First-principles data

Sr5Mg21Ge15 [P4/m]
functional: r2SCAN
magnetization M: 0.00 μB per atom

rhombohedral lanthanum orthoferrite, under uniaxial strain of -2% in the [0001] direction
functional: HSE12
magnetization M: 1.00 μB per atom
measured: unstrained LaFeO3 (orthorhombic perovskite, Pnma): saturation moment per atom 0.0088 μB (single crystal, in a saturating field, weak ferromagnetic moment of canted antiferromagnet)

MoRuCo [P63/mmc], on the lattice of TaRuCo
functional: PBEsol
magnetization M: 0.00 μB per atom

MgNbCo2(110) surface [P4/mmm], thickness t = 6.4 Å
functional: HSE06
magnetization M: 0.50 μB per atom